r2SCAN gives Sr4Au3Zn [Pmm2] a mean Bader atomic volume of strontium of 22.1 Å3, a mean Bader atomic volume of gold of 39.1 Å3 and a mean Bader atomic volume of zinc of 33.4 Å3.
r2SCAN+rVV10 predicts that NH4(HF)4F [I41/a] has a √⟨u²⟩ per Cartesian component for N at 298 K of 0.181 Å, a √⟨u²⟩ per Cartesian component for H at 298 K of 0.227 Å and a √⟨u²⟩ per Cartesian component for F at 298 K of 0.207 Å.
optB86b-vdW gives BaAgAu2Zn [I-4m2] an atomic volume of 23.5 Å³ per atom.
r2SCAN+rVV10 gives P-43m Cu3TaSe4(110) on I-42m Cu2CdSnTe4(101) a shortest distance across the interface of 2.43 Å.
r2SCAN gives GeLa2Ru [P21/m] a perceptual lightness L* of 77, a CIELAB a* (+ red, − green) of 1, a CIE b* of 0.00 and a C* value in CIELAB color space of 1.
r2SCAN+rVV10 with HSE06 band edges gives Tm on Cs's site in CsTmZnSe3 [Cmcm] (remark: further charges may be stable; 4f levels left out) a (2+/−) defect level above the top of the valence band of 2.19 eV, a (2+/−) defect level below the bottom of the conduction band of 0.88 eV, a (−/2−) defect level above the top of the valence band of 2.71 eV and a (−/2−) defect level below the bottom of the conduction band of 0.36 eV.
r2SCAN predicts that Al2Ga2O9Sb2 [Pbam] (evaluated at temperature T = 300 K) has a 50% thermal conductivity accumulation frequency of 48 cm^-1 and a 90% thermal conductivity accumulation frequency of 354 cm^-1.
r2SCAN+SOC gives LaO12P2STa [Cc] a bandgap (r2SCAN, SOC included) of 3.59 eV.